With LDA, we obtain for monoclinic TiLa2CaO6 (space group P21/c, monoclinic) a cell volume (Z = 2) of 261.4 Å³ and a volume per atom of 13.07 Å³.